Calculated properties

| formula | symmetry | theory | result |
|---|---|---|---|
| sodium oxide (Na2O) | Fm-3m, cubic | PET-OMat-S (machine-learned potential) | volume of the conventional unit cell (Z = 4) 174.6 Å³ |
| SbBiTeSe2 | Cm, monoclinic | r2SCAN+rVV10 | volume of the conventional unit cell (20 atoms) 606.7 Å³ |
| AgAuBi2 | Immm, orthorhombic | MACE-MPA-0 (machine-learned potential) | volume of the conventional unit cell (Z = 2) 211.1 Å³ |
| MgAg6Cl8 | Fm-3m | PET-OMAD-S (machine-learned potential) | volume of the conventional unit cell 1281 Å³; number of formula units Z 4; volume per atom 21.35 Å³ |